Calculated properties

r2SCAN gives MgZnSe2 (space group P-4m2) a Fröhlich coupling α of the electrons of 0.561, a binding of the electrons' large polaron of 19.7 meV, a mass of the electrons' large polaron of 0.189 mₑ, a Fröhlich coupling α of the holes of 1.35, a binding of the holes' large polaron of 47.6 meV and a mass of the holes' large polaron of 1.295 mₑ. PBEsol gives PbB<sub>2</sub>HfSe<sub>6</sub> (space group R-3) a lowest optical phonon at the zone centre (negative if imaginary) of 22.41 cm⁻¹. r2SCAN gives Sr<sub>4</sub>Pd (space group Pm-3m) a reflectance (450 nm) of 46 %, a reflectance (550 nm) of 58 %, a reflectance (633 nm) of 73 % and a reflectance (650 nm) of 73 %. r2SCAN gives Sc<sub>6</sub>SiBi<sub>2</sub> (space group P-62m) a wavelength (dip in reflectance) of 530 nm and a reflectance (dip in reflectance) of 38 %. r²SCAN+rVV10 gives the Y<sub>2</sub>Ge<sub>2</sub>O<sub>7</sub>(001) [P4<sub>3</sub>2<sub>1</sub>2]/Ag<sub>2</sub>O(100) [Pn-3m] interface a shortest distance across of 2.11 Å. TASK predicts that TiGeO<sub>3</sub> (space group R3m) has a calculated band gap of 2.5 eV. r2SCAN gives Rh<sub>3</sub>GaAl<sub>2</sub> (space group P4/mmm) a shear modulus of 104 GPa, a Young's modulus of 268 GPa, a Poisson ratio of 0.29, a density of 9.00 g/cm³, a hydrostatic bulk modulus of 216 GPa and a universal anisotropy index of 0.04. r²SCAN with HSE06 band edges predicts that a Li-site vacancy in lithium hexafluorohafnate (space group P-31m) (at the chemical potential limit most favorable to the defect) has a formation energy with Fermi level in mid gap of -0.87 eV. r²SCAN+rVV10 predicts that the KNbO<sub>3</sub>(010) [Amm2]/Si(100) [Fd-3m] interface, coincidence cell 4 has a work of separation of 1.36 J/m² and a shortest distance across of 1.68 Å. r²SCAN+U predicts that K<sub>2</sub>NpF<sub>8</sub> (space group I4/mmm) has a net magnetic moment of 0.1 μB/atom. PBEsol predicts that an Al atom occupying a Hg lattice site in ordered Cd<sub>0.5</sub>Hg<sub>0.25</sub>Zn<sub>0.25</sub>Te (space group P-42m) (1 in every 4 substituted) has a calculated widest gap near the Fermi level of 0.388 eV and a calculated gap between filled and empty levels of 0.000 eV. r²SCAN shifted to the HSE06 gap predicts that Na2LaHgF8 (space group P-1) has a refractive index at 589 nm (at 48° from b) of 1.53, a refractive index at 589 nm (at 45° from c) of 1.83 and a refractive index at 589 nm (at 42° from b) of 1.97. r²SCAN, from the optical spectrum predicts that Zr<sub>2</sub>Zn (space group I4/mmm) has a plasma energy of the free electrons of 4.08 eV. r2SCAN gives VCr<sub>4</sub>Mn<sub>5</sub> (space group P4/mmm) a net magnetic moment of 0.3 μB/atom. optPBE-vdW predicts that Ba<sub>2</sub>CaPbSe<sub>4</sub> (space group P2/m) has a lowest optical phonon at the zone centre (negative if imaginary) of 44.82 cm⁻¹. r2SCAN predicts that TlCeF<sub>5</sub> (space group Immm) has a formation energy of -3.4 eV/atom. HSE06 with spin–orbit coupling predicts that WC-type niobium mononitride has a undoped conductivity over relaxation time (a, 300 K) of 18 ×10¹⁸ per Ω m s, a undoped conductivity over relaxation time (a, 600 K) of 21 ×10¹⁸ per Ω m s, a undoped conductivity over relaxation time (a, 900 K) of 26 ×10¹⁸ per Ω m s, a undoped conductivity over relaxation time (c, 300 K) of 14 ×10¹⁸ per Ω m s, a undoped conductivity over relaxation time (c, 600 K) of 15 ×10¹⁸ per Ω m s and a undoped conductivity over relaxation time (c, 900 K) of 18 ×10¹⁸ per Ω m s. r²SCAN+rVV10 shifted to the HSE06 gap predicts that C12H15ClN2OS (space group P-1) has an onset of direct absorption at 1 per μm of 4.92 eV, a calculated onset above band gap of 0.01 eV, an onset of direct absorption at 10 per μm of 4.94 eV, a direct absorption at 589 nm of 0.00 per μm and an efficiency of an ideal solar cell 0.5 μm thick by direct absorption of 0.0 %. r2SCAN gives Ba<sub>2</sub>EuPtO<sub>6</sub> (space group Fm-3m) a volume of 15 Å³/atom. HSE06 gives AuCuInGaTeSe3 (space group P1) (remark: doubtful: this method may have relaxed the cell to another structure than the given one) a calculated band gap of 0.8 eV. PBEsol+DMFT at 600 K with a fixed double counting predicts that TiMnFe<sub>4</sub> (space group P3m1) (double counting: fixed, bands: pbesol, kelvin: 600) has a magnetic ions' share of the states at the poorer edge of the gap by DMFT, taken as 0 if there is no gap or a wide band sets it of 0.00 % and a mean lasting moment of the Mn atoms by DMFT of 3.13 μB. r²SCAN with HSE06 band edges gives an In-site vacancy in chalcopyrite In<sub>0.5</sub>Ga<sub>0.5</sub>P (space group I-42d) a zero phonon line (hole capture at charge -3) of 1.22 eV, a relaxation energy (hole capture at charge -3) of 0.16 eV, a mean phonon energy (hole capture at charge -3) of 20 meV, a lower bound on the Huang Rhys factor (hole capture at charge -3) of 8.0, a classical barrier to nonradiative capture (hole capture at charge -3) of 1.77 eV and an emission peak if radiative (hole capture at charge -3) of 1.06 eV. r2SCAN gives V<sub>6</sub>Si<sub>5</sub> (space group Ibam) a mean on site force constant (V) of 218 N/m and a mean on site force constant (Si) of 209 N/m. HSE06 predicts that Nb on Hf's site next to a vacancy of Hf in monoclinic HfO2 (space group P21/c) (remark: Nb_Hf–v_Hf can rearrange into a lower defect) has a metastable transition level above valence band (-1/-2) of 1.69 eV, a metastable transition level below conduction band (-1/-2) of 3.99 eV, a metastable transition level above valence band (-2/-3) of 1.64 eV and a metastable transition level below conduction band (-2/-3) of 4.05 eV. r²SCAN+rVV10 shifted to the HSE06 gap predicts that FrInP<sub>2</sub>S<sub>7</sub> (space group C2) has an onset of direct absorption at 1 per μm of 3.37 eV, a calculated onset above band gap of 0.25 eV, an onset of direct absorption at 10 per μm of 3.58 eV, a direct absorption at 589 nm of 0.00 per μm and an efficiency of an ideal solar cell 0.5 μm thick by direct absorption of 2.3 %. r²SCAN+rVV10 with HSE06 band edges predicts that the WSeTe/PtSTe vdW heterojunction (remark: this method failed a lab check: barrier for holes) has a hole barrier from the lower sheet into the upper of -0.235 eV. r²SCAN+rVV10 predicts that C<sub>10</sub>H<sub>14</sub>INO<sub>3</sub> (space group P-1) has a gap slope with pressure of -60.4 meV/GPa, a calculated gap slope with log volume of 0.69 eV, a calculated least direct gap slope with log volume of 0.51 eV and a hydrostatic bulk modulus of 11.4 GPa. rev-vdW-DF2 gives MoOBrCl<sub>3</sub> (space group P1) a formation energy of -1.2 eV/atom. r2SCAN predicts that Mg8Au3Bi2 (space group Cmmm) has a unscreened plasma energy of free electrons of 3.28 eV, a least unscreened plasma energy over polarisations of 2.98 eV, a lowest plasmon of 10.88 eV, a sunlight absorbed by an opaque piece of 44 %, a daylight through a 10 nm film of 24 % and a width of hyperbolic range of 0.00 eV. r²SCAN+rVV10 gives Ag2CuPTe4 (space group I-4, #82) (remark: with most of the surface rearranged) an elongation of the equilibrium shape of 1.06, a flatness of the equilibrium shape of 1, a share of the equilibrium shape on its main form of face of 37 %, a mean surface energy of the equilibrium shape of 0.41 J/m², a formation energy of a 5 nm particle of 0.107 eV per atom and a sphericity of the equilibrium shape of 0.97. r²SCAN+rVV10 gives the BN(110) [F-43m]/ZrO<sub>2</sub>(110) [Pca2<sub>1</sub>] interface a work of separation of 2.49 J/m², a shortest distance across of 1.53 Å and an interface dipole of 3.30 eV. HSE06 predicts that HoAuSn (space group F-43m) (remark: 4f levels left out) has a calculated least direct gap of 1.50 eV.